First-principles data

r2SCAN gives TiNbMoCu (space group F-43m) a unit cell volume (16 atoms) of 248.3 Å³ and a volume per atom of 15.52 Å³.